Computed values

Fe6C3N2 (R-3m) by PET-OMat-S (machine-learned potential) -> volume of the unit cell (hexagonal axes) 310.9 Å³, number of formula units Z 3
trigonal InAl$_{3}$As$_{3}$Bi (P3m1, #156) by PET-OMat-S (machine-learned potential) -> cell volume (Z = 1) 218.7 Å³
orthorhombic ZrNi$_{6}$Pt$_{2}$ (Immm, #71) by SevenNet-0 (machine-learned potential) -> volume of the unit cell (18 atoms) 233.0 Å³
triclinic HoMnPS (P-1, #2) by r2SCAN+rVV10 -> conventional cell volume (48 atoms) 962.9 Å³, volume per atom 20.06 Å³
trigonal V$_{5}$Mo$_{4}$ (P-3m1, #164) by DFT-HSE06 -> cell volume (9 atoms) 125.5 Å³
cubic CoNi$_{3}$S$_{4}$ (P-43m, #215) by DFT-r2SCAN -> volume of the unit cell 131.3 Å³, number of formula units Z 1
trigonal HfTiVN$_{3}$ (P3m1, #156) by WC (remark: doubtful) -> volume of the unit cell 59.14 Å³, number of atoms in the cell 6
monoclinic Bi$_{2}$WO$_{6}$ (C2/m, #12) by DFT-r2SCAN -> cell volume 500.3 Å³, number of atoms in the cell 36
monoclinic Ag$_{3}$Sn$_{2}$ (C2/m, #12) by MACE-MPA-0 (machine-learned potential) (remark: doubtful) -> volume of the conventional unit cell 224.9 Å³, number of formula units Z 2, volume per atom 22.49 Å³
rhombohedral Sb (R-3m) by DFT-PBE -> unit-cell volume (hexagonal axes) 190.6 Å³, number of atoms in the cell 6, volume per atom 31.77 Å³
cubic Cu$_{4}$BrCl$_{3}$ (P-43m, #215) by DFT-PBEsol -> volume of the conventional unit cell 154.7 Å³, number of formula units Z 1
tetragonal Au$_{8}$Li (I4/mmm, #139) by r2SCAN+rVV10 -> volume of the unit cell 301.2 Å³, number of formula units Z 2
monoclinic CdSCl (P2$_{1}$/m, #11) by r2SCAN+D4 -> conventional cell volume 133.4 Å³, number of atoms in the cell 6
tetragonal PtCuAl$_{4}$ (P4/mmm, #123) by DFT-r2SCAN -> volume of the unit cell 98.94 Å³, number of formula units Z 1, volume per atom 16.49 Å³
TiAl3-type TaPd$_{3}$ by DFT (LDA) -> conventional cell volume 116.7 Å³, number of formula units Z 2
tetragonal ScVFe$_{2}$C (P4/mmm, #123) by OFR2 -> unit cell volume (Z = 1) 58.33 Å³
rock salt ScN by DFT-HSE06 -> conventional cell volume 90.48 Å³, number of formula units Z 4
tetragonal Sr$_{3}$In$_{2}$O$_{5}$Se (P4/mmm, #123) by HSE12s -> unit cell volume (11 atoms) 189.2 Å³, volume per atom 17.20 Å³
orthorhombic GeHf$_{2}$O$_{6}$ (C222, #21) by SevenNet-0 (machine-learned potential) -> unit cell volume 400.7 Å³, number of formula units Z 2
monoclinic In$_{4}$Ga$_{3}$BN$_{8}$ (Pm, #6) by DFT-PBE -> volume of the unit cell 208.3 Å³, number of atoms in the cell 16, volume per atom 13.02 Å³
Ca2Pt3Zn (R-3m) by DFT-HSE06 -> cell volume (hexagonal axes, 18 atoms) 334.1 Å³
Ge2Ga2Te5 (P-3m1) by r2SCAN+rVV10 -> unit cell volume 242.7 Å³, number of formula units Z 1
orthorhombic Ca$_{2}$GeO$_{4}$ (Pbam, #55) by DFT-HSE06 -> volume of the conventional unit cell (Z = 2) 164.9 Å³
orthorhombic Ho$_{5}$Pt$_{4}$ (Pnma, #62) by DFT-r2SCAN -> cell volume V 806.0 Å³, number of formula units Z 4, volume per atom 22.39 Å³